First-principles data

crystal & space group & method & remark & result \\
\hline
ZrZn$_3$O$_5$ & Pca2$_1$, no. 29 & r²SCAN & - & volume of the conventional unit cell (72 atoms) 830.9 Å³ \\
CuAgMg & Imma, no. 74 & PBE & doubtful: the cell isn't fully relaxed & unit cell volume 207.8 Å³; number of formula units Z 4 \\